Calculated properties

TaMn5Al4 (#123)
functional: PBEsol
a-axis lattice constant: 2.986 Å
cell parameter along the c axis: 14.28 Å
mass per unit volume: 7.349 g/cm^3
mean nearest-neighbour distance: 2.536 Å
shortest interatomic distance: 2.524 Å

8H-SiC (#186), substitutional Al impurity at the Si site (Al_Si), site 2b at 1/3 2/3 0.75
functional: DD-RSH-CAM
remark: further charges may be stable
ZPL position for electron capture by a center of charge 0: 2.16 eV
relaxation energy E_rel (electron capture, initial charge 0): 0.35 eV
mean energy of the phonons coupled to electron capture by a center of charge 0: 89 meV
lower bound on the HR factor for electron capture at charge 0: 3.9
classical barrier height E_b for radiationless electron capture at defect charge 0: 2.34 eV
emission peak energy for radiative electron capture in charge state 0: 1.81 eV

CsSc2Cl7 (#11)
functional: r2SCAN+rVV10
electron effective mass along [010]: 2.1 mₑ
electron effective mass along a direction 7° from [100]: 4.5 mₑ
effective mass of electrons at an angle of 7° to the normal of the ab plane: 17 mₑ

TiBr2 (#12), two-dimensional crystal, 1 layer
functional: LDA
calculated minimum direct energy gap: 0.381 eV

Sc2BC2(101) slab (#139), Sc termination above C
functional: r2SCAN
vacuum work function: 2.7 eV

R3m MoS2(0001) on F-43m SiGe(110)
functional: r2SCAN+rVV10
ideal work of separation: 0.29 J m-2
shortest distance across the interface: 3.28 Å
interfacial dipole: 0.15 eV

ZrOTe (#129)
functional: r2SCAN+rVV10
volume per atom: 20 Å^3/atom

RbPaF6 (#67)
functional: r2SCAN+D3(BJ)
calculated bandgap: 4.6 eV

BaCaZn17 (#160)
functional: r2SCAN
Drude plasma energy ħΩ_p: 4.02 eV
square root of the mean-square Fermi velocity: 5.50 ×10⁵ m/s
ρ_0λ product: 18.3 ×10⁻¹⁶ Ω m²
smallest principal plasma frequency: 4.01 eV
largest intraband plasma frequency: 4.03 eV
ρλ along the most favorable axis: 18.2 ×10⁻¹⁶ Ω m²

Zr3TaSe8 (#10)
functional: GFN1-xTB (tight binding)
remark: doubtful: it relaxed to a cell whose proportions differ from the given one's by over 8%
volume per atom: 23 Å^3/atom

K2Te (#225)
functional: r2SCAN+rVV10
centroid of the K-projected phonon DOS: 104 cm⁻¹
centroid of the Te-projected phonon DOS: 70 cm⁻¹

Mg3Si9B36C (R3m)
functional: r2SCAN
maximum polar LO phonon wavenumber: 1092 cm⁻¹